Simulation summary

tellurium disulfide (P2) was studied in r2SCAN+rVV10, where its net magnetic moment equals 0.00 μB/formula unit.
Ca$_3$IrO$_6$ (R$\bar{3}$) was studied in r2SCAN, where its net magnetic moment equals 0.00 μB/formula unit.
Within r2SCAN, LiFeS$_2$ (I4$_1$/amd) (remark: another spin order may be lower) is found to have a net magnetic moment of 3.23 μB/formula unit.
Within r2SCAN, Hf$_3$N$_2$ (Immm) is found to have a net magnetic moment of 0.00 μB/formula unit.
Within r2SCAN+rVV10, RbPaSe$_2$Cl (P2$_1$/m) is found to have a net magnetic moment of 0.00 μB/formula unit.
Within r2SCAN+rVV10, InGe2P (Pmn21) is found to have a net magnetic moment of 0.00 μB/formula unit.
dipotassium imidodisulfonate (C2/c) was studied in r2SCAN, where its net magnetic moment equals 0.00 μB/formula unit.
VPtS$_2$Te$_2$ (P2/m) was studied in rSCAN (remark: another spin order may be lower), where its net magnetic moment equals 1.69 μB/formula unit.
FeCo$_4$Pd$_3$Pt$_2$ (Pmmm) was studied in PBEsol (remark: another spin order may be lower), where its net magnetic moment equals 12.05 μB/formula unit.
Within r2SCAN+rVV10, RbCrP$_2$Se$_6$S (C2) is found to have a net magnetic moment of 0.00 μB/formula unit.
Rb$_3$Mg$_2$BrCl$_6$ (I4/mmm) was studied in r2SCAN+rVV10, where its net magnetic moment equals 0.00 μB/formula unit.
Within HSE06, La2Rh4CoBi3 (P-4m2) (remark: another spin order may be lower) is found to have a net magnetic moment of 2.42 μB/formula unit.
Within r2SCAN+D3(BJ)-ATM, Ba$_2$RuZnO$_6$ (Fm$\bar{3}$m) (remark: not the ground state) is found to have a net magnetic moment of 2.0 μB/formula unit.
Within r2SCAN, Y2NbO5 (Pnma) is found to have a net magnetic moment of 0.00 μB/formula unit.
FeCo (R$\bar{3}$m) was studied in PW91, where its net magnetic moment equals 4.01 μB/formula unit.
Within HSE06, SrH2 (P42/mnm) is found to have a net magnetic moment of 0.00 μB/formula unit.